Simulation summary

formula & symmetry & case & functional & remark & result \\
\hline
pyrochlore Lu2O7Sn2 & - & Lu-site Ce (CeLu) & r²SCAN with HSE06 band edges & further charges may be stable & (+1/0) defect level above the top of the valence band 2.79 eV; (+1/0) defect level below the bottom of the conduction band 1.63 eV \\
Ge2HfO6 & C2/c & Ge antisite on the Hf site (GeHf) & DD-RSH-CAM & further charges may be stable & (+2/+1) defect level above the top of the valence band 1.36 eV; (+2/+1) defect level below the bottom of the conduction band 6.78 eV; (+1/0) defect level above the top of the valence band 2.27 eV; (+1/0) defect level below the bottom of the conduction band 5.87 eV; (0/−2) defect level above the top of the valence band 6.53 eV; (0/−2) defect level below the bottom of the conduction band 1.61 eV \\
Se8Sn3Te & R-3m & vacant Sn site (VSn) & HSE06 hybrid DFT & - & (+2/+1) defect level above the top of the valence band 0.26 eV; (+2/+1) defect level below the bottom of the conduction band 0.05 eV; (+1/0) defect level above the top of the valence band 0.29 eV; (+1/0) defect level below the bottom of the conduction band 0.01 eV \\
C18H18Br2N2 & P21/c & N-site S (SN) & DD-RSH-CAM & - & (+1/0) defect level above the top of the valence band 2.08 eV; (+1/0) defect level below the bottom of the conduction band 3.67 eV; (0/−1) defect level above the top of the valence band 5.16 eV; (0/−1) defect level below the bottom of the conduction band 0.59 eV \\
AsBaCaMgP & Cmc21 & vacant Ba site (VBa) & r²SCAN+rVV10 with HSE06 band edges & - & (0/−1) defect level above the top of the valence band 0.02 eV; (0/−1) defect level below the bottom of the conduction band 1.29 eV; (−1/−2) defect level above the top of the valence band 0.09 eV; (−1/−2) defect level below the bottom of the conduction band 1.22 eV \\
BeCN2 & I-4m2 & N-site S (SN) & r²SCAN with HSE06 band edges & - & (+1/−1) defect level above the top of the valence band 2.21 eV; (+1/−1) defect level below the bottom of the conduction band 2.79 eV; (−1/−2) defect level above the top of the valence band 4.35 eV; (−1/−2) defect level below the bottom of the conduction band 0.66 eV \\
delafossite CuGaO2 & - & Ga antisite on the Cu site (GaCu) & HSE06 hybrid DFT & further charges may be stable & (+2/+1) defect level above the top of the valence band 0.34 eV; (+2/+1) defect level below the bottom of the conduction band 2.11 eV; (+1/0) defect level above the top of the valence band 1.16 eV; (+1/0) defect level below the bottom of the conduction band 1.29 eV \\
Ba3In2O6 & I4/mmm & Ba-site La (LaBa), 2a (0, 0, 0) & r²SCAN with HSE06 band edges & further charges may be stable; Its formation energy is below zero at every Fermi level, so either the crystal takes up this defect in bulk, or a competing phase that would limit it isn't listed & (+1/0) defect level above the top of the valence band 2.09 eV; (+1/0) defect level below the bottom of the conduction band 0.01 eV \\